DFT results

- AlHfNiZn in P6_3mc, No. 186: AM05 unit-cell volume 119.1 Å³, number of atoms in the cell 8, volume per atom 14.89 Å³
- Bi3O12Yb4 in P1, No. 1: DFT (r2SCAN) unit cell volume (19 atoms) 263.9 Å³, volume per atom 13.89 Å³
- AgAl3 in P63/mmc: PET-OMAD-S (machine-learned potential) volume of the unit cell (Z = 2) 141.8 Å³
- Hf4Zr2S3 in P-1: DFT (r2SCAN) unit cell volume 176.7 Å³, number of atoms in the cell 9, volume per atom 19.64 Å³
- Li2Se4SnZn in Pc, No. 7: MS2 unit cell volume (Z = 2) 395.2 Å³
- BrCl2IZr2 in P-1, No. 2: r2SCAN+rVV10 volume of the unit cell 308.6 Å³, number of formula units Z 2
- Ca2In9Y in P4/mmm, No. 123: DFT (r2SCAN) cell volume V 303.1 Å³, number of atoms in the cell 12
- layered LiNbO2: DFT (r2SCAN) unit-cell volume (Z = 2) 76.16 Å³
- Te6Ti3V in R-3, No. 148: DFT (r2SCAN) cell volume V (hexagonal axes) 779.9 Å³, number of formula units Z 3
- In2N5Sc2Y in R3m, No. 160: vdW-DF-cx unit cell volume (hexagonal axes) 376.5 Å³, number of formula units Z 3
- CaP3 in P-1, No. 2: r2SCAN+rVV10 unit cell volume 159.0 Å³, number of atoms in the cell 8
- AlCoO2 in R-3m, No. 166: DFT (r2SCAN) volume of the conventional unit cell (hexagonal axes, Z = 3) 118.1 Å³, volume per atom 9.840 Å³
- HfO5V2 in P2_1/c, No. 14: r2SCAN+U volume of the unit cell 684.8 Å³, number of formula units Z 8
- Sr2Fe2O5 in I4/mmm: DFT (r2SCAN) cell volume 238.5 Å³, number of formula units Z 2
- Bi2SrZn2 in I4/mmm, No. 139: r2SCAN+rVV10 volume of the conventional unit cell 268.6 Å³, number of formula units Z 2, volume per atom 26.86 Å³
- GaInS2Se in Cm, No. 8: DFT (PBEsol) unit cell volume (10 atoms) 243.2 Å³, volume per atom 24.32 Å³
- Ca9O40Re10 in I-4, No. 82: DFT (r2SCAN) unit cell volume 1571 Å³, number of formula units Z 2
- V2BeB6 in P6/mmm: DFT (r2SCAN) conventional cell volume (Z = 1) 68.40 Å³
- NiSb2V in Pnma, No. 62: DFT (r2SCAN) unit cell volume 293.1 Å³, number of formula units Z 4
- AgCu2Mg3 in P4/mmm, No. 123: SOGGA11 volume of the conventional unit cell 105.0 Å³, number of formula units Z 1
- LiNO3Sc3 in Pm-3m, No. 221: DFT (r2SCAN) unit cell volume 83.84 Å³, number of atoms in the cell 8
- OSeZn2 in P3m1, No. 156: MACE-MPA-0 (machine-learned potential) volume of the unit cell 141.6 Å³, number of atoms in the cell 8
- Hf2NS2 in R-3m, No. 166: DFT (r2SCAN) unit cell volume (hexagonal axes) 265.7 Å³, number of atoms in the cell 15
- In2Ir3Zr2 in Cm, No. 8: DFT (PBEsol) unit-cell volume 260.0 Å³, number of atoms in the cell 14, volume per atom 18.57 Å³